Computed values

| Compound | Symmetry | Case | Theory | Remark | Result |
|---|---|---|---|---|---|
| La<sub>3</sub>NbO<sub>7</sub> | Cmcm | - | PBEsol | doubtful | electron band mass 1.46 m_e |
| Cs<sub>2</sub>Pt<sub>3</sub>NpS<sub>6</sub> | Fmmm | - | r²SCAN+rVV10 | - | Cs 5p PDOS per atom integrated over occupied states 6.0; Cs 5p-band center vs. VBM (occupied states) -7.98 eV; Pt 5d PDOS per atom integrated over occupied states 8.6; Pt 5d-band center vs. VBM (occupied states) -2.61 eV; Np 6d PDOS per atom integrated over occupied states 2.4; Np 5f PDOS per atom integrated over occupied states 3.9 |
| MnCoGe | P-62m | - | r2SCAN | - | first-neighbor distance r(Co–Ge) 2.34 Å; first-neighbor distance r(Mn–Ge) 2.56 Å |
| MgCu2-type BaPd<sub>2</sub> | - | - | LDA | - | atomic volume 19.9 Å³/atom |
| F-43m ZnTe (100)/I4/mmm K<sub>2</sub>UO<sub>4</sub> (001) interface | - | - | r²SCAN+rVV10 | - | work of separation 0.61 J m⁻²; smallest cross-interface atomic separation 1.97 Å; interface dipole (ID) 2.70 eV |
| ScMoC2 | P63/mmc | - | r2SCAN | - | unscreened free-electron (Drude) plasma energy 4.36 eV; minimum unscreened plasma energy over polarizations 3.05 eV; first (lowest) plasmon energy 16.01 eV; opaque-surface solar absorptance α<sub>sol</sub> 52 %; VLT (10 nm film) 28 %; width of the hyperbolic region 0.00 eV |
| AgGeTeSe | P4mm | - | r²SCAN+rVV10 | - | electric field gradient (EFG) V<sub>zz</sub> at silver nuclei 2.70 ×10²¹ V/m²; asymmetry parameter of the electric field gradient at Ag 0.00; electric field gradient (EFG) V<sub>zz</sub> at germanium nuclei -6.00 ×10²¹ V/m²; asymmetry parameter of the electric field gradient at Ge 0.00; modulus of the germanium nuclear quadrupole coupling e²Qq/h 28.4 MHz; highest ν<sub>NQR</sub>(Ge) 4.74 MHz |
| C<sub>16</sub>H<sub>10</sub>Se<sub>4</sub> | P2<sub>1</sub>/c | - | r²SCAN+rVV10 | - | conduction-band density-of-states effective mass 2.4 m_e; 300 K effective density of conduction-band states N<sub>C</sub> 9.1e+19 cm⁻³; energy separation to the next conduction band 0.08 eV; hole effective mass m<sub>h</sub>* 7.3 m_e; m<sub>h</sub>* (DOS) 10 m_e; effective density of states in the valence band at 300 K 8.2e+20 cm⁻³ |
| La<sub>2</sub>Ir<sub>3</sub>AgGe<sub>4</sub> | P-4m2 | - | r2SCAN | metallic, and in good metals electrons carry most of the heat | B/G 3.68; longitudinal elastic wave velocity (v<sub>l</sub>) 4.22 km s⁻¹; speed of sound (transverse waves) 1.88 km s⁻¹; Debye velocity 2.13 km s⁻¹; characteristic Debye temperature Θ 236 K; lower limit of lattice thermal conductivity 0.62 W/(m K) |
| La<sub>3</sub>Ni<sub>8</sub>Zn | R3m | - | r2SCAN | - | average Bader charge of La 1.19 e; average Bader charge of Ni -0.45 e; average Bader charge of Zn 0.06 e |
| P-3m1 MgO2H2(0001) on Fm-3m HfO2(111) | - | - | r²SCAN+rVV10 | - | work of separation 0.410 J m⁻²; smallest cross-interface atomic separation 1.91 Å; interface dipole (ID) -0.626 eV |
| NaV(NH3)O3 | P63 | - | r2SCAN | - | electron band mass 29.00 m_e |
| Sr<sub>2</sub>TiO<sub>3</sub>F<sub>2</sub> | P4/nmm | p-type transport | HSE06 + SOC | - | thermoelectric power at 300 K and a carrier density of 1e+18 cm⁻³ 591 uV/K; thermoelectric power at 300 K and a carrier density of 1e+19 cm⁻³ 392 uV/K; thermoelectric power at 300 K and a carrier density of 1e+20 cm⁻³ 195 uV/K; thermoelectric power at 300 K and a carrier density of 1e+21 cm⁻³ 36 uV/K |
| Au<sub>2</sub>HfTe<sub>3</sub> | C2/m | - | HSE06 + SOC | - | intrinsic thermopower at 600 K -65 uV/K; intrinsic thermopower at 900 K -61 uV/K |
| Cu<sub>2</sub>Fe<sub>2</sub>WS<sub>5</sub> | P1 | - | r²SCAN+rVV10 | - | magnetization M 0.16 μB/atom |
| YV<sub>2</sub>O<sub>6</sub> | P-31m | - | r2SCAN | - | crystallographic density D<sub>x</sub> 4.601 g/cm³; average nearest-neighbor distance 1.935 Å; lattice parameter a 4.969 Å; lattice parameter c 4.841 Å; ⟨d⟩ from the V site to its 6 NNs 1.891 Å |
| Na2Co(SeO4)2·2H2O | P-1 | - | r²SCAN+U | - | O a-axis RMS displacement at 298 K 0.117 Å; root mean square displacement (RMSD) of O along the crystallographic b axis at 298 K 0.120 Å; u<sub>rms</sub> of O along c at 298 K 0.117 Å |
| Zr<sub>3</sub>AlN | - | film with its surfaces parallel to the (110) planes, t ≈ 10 Å, outermost Al atoms replaced with In | HISS | - | density of states within about 0.2 eV of the Fermi energy 0.552 states/eV per atom |
| ScCu<sub>4</sub>ZnGa<sub>2</sub> | R-3m | - | r2SCAN | - | ρ × λ (worst axis) 9.45 ×10⁻¹⁶ Ω m² |
| TaNi<sub>3</sub> | P6<sub>3</sub>/mmc | - | SG4 | - | density of states within about 0.2 eV of the Fermi energy 0.509 states/eV per atom |
| VMo<sub>5</sub>B<sub>4</sub> | P4/m | - | r2SCAN | - | electric field gradient (EFG) V<sub>zz</sub> at vanadium nuclei -1.04 ×10²¹ V/m²; asymmetry parameter of the electric field gradient at V 0.00; modulus of the vanadium nuclear quadrupole coupling e²Qq/h 1.30 MHz; highest ν<sub>NQR</sub>(V) 0.280 MHz; electric field gradient (EFG) V<sub>zz</sub> at boron nuclei -0.23 ×10²¹ V/m²; asymmetry parameter of the electric field gradient at B 0.99 |
| Na<sub>4</sub>ZnAs<sub>2</sub> | R-3m | - | r2SCAN | - | E<sub>f</sub> -0.56 eV per atom |
| Sr<sub>2</sub>Ag<sub>4</sub>In<sub>5</sub> | Fmmm | - | r2SCAN | - | density of states at the Fermi level 0.36 per eV per atom |
| a-SiC:H (23 at.% Si, 70 at.% C and 7 at.% H, 2.629 g/cc) | - | - | r²SCAN+rVV10 | a learned potential made the glass | harmonic heat capacity at 100 K 0.168 J/(g K); harmonic heat capacity at 150 K 0.328 J/(g K); harmonic heat capacity at 200 K 0.486 J/(g K); harmonic heat capacity at 250 K 0.633 J/(g K); harmonic heat capacity at 300 K 0.765 J/(g K); harmonic heat capacity at 400 K 0.978 J/(g K) |
| Fr3Sb | P63/mmc | - | HSE06 | - | computed band gap E<sub>g</sub> 0.07 eV |
| ordered Cd<sub>0.75</sub>Zn<sub>0.25</sub>Te<sub>0.0625</sub>S<sub>0.9375</sub> | R3m | - | r²SCANh | - | computed band gap E<sub>g</sub> 2.15 eV |
| Sr<sub>6</sub>GaRu<sub>2</sub>O<sub>12</sub> | C2/m | calculated at 600 K | r2SCAN | - | frequency at 50% cumulative lattice thermal conductivity for 100 nm grains 67 1/cm; frequency at 90% cumulative lattice thermal conductivity for 100 nm grains 248 1/cm |
| Ta<sub>2</sub>CoRu<sub>5</sub> | I4/mmm | - | r2SCAN | without LO-TO splitting | highest phonon wavenumber at q = 0 (without LO–TO splitting) 252 1/cm |
| 1T-zirconium(IV) telluride | P-3m1 | - | PBEsol + SOC | - | superconducting pairing gap 0.019 meV; λ<sub>L</sub> 78 nm; coherence length 3900 nm; electronic heat capacity coefficient renormalised by electron-phonon coupling 3.8 mJ/(K² mol of formula units); N_↑(E<sub>F</sub>) + N_↓(E<sub>F</sub>) 0.40 per eV per atom; plasma frequency ω<sub>p</sub> 3.0 eV |
| CsCl-type RhIn | - | - | WC | - | density of states within about 0.4 eV of the Fermi energy 0.517 states/eV per atom |
| PtGeSeS<sub>2</sub> | C2/m | - | r²SCAN+rVV10 and r²SCAN | - | average LO phonon energy 35 meV |
| ordered Hg<sub>0.5</sub>Zn<sub>0.5</sub>S | Pmn2<sub>1</sub> | fluorine at the sulfur position, 2a site (0, 0.11, 0.61), most favorable growth conditions for the defect | r²SCAN with HSE06 band edges | - | defect formation energy at the valence band maximum (q = +1) -0.26 eV; defect formation energy at the valence band maximum (q = 0) 1.22 eV; defect formation energy at the valence band maximum (q = -1) 2.06 eV |